monoclinic LiVO$_{2}$ (#12) by HSE06 -> calculated minimum direct energy gap 3.01 eV
monoclinic Hg$_{3}$ZrTe$_{2}$Cl$_{6}$ (#14) by HSE06 -> calculated minimum direct energy gap 3.81 eV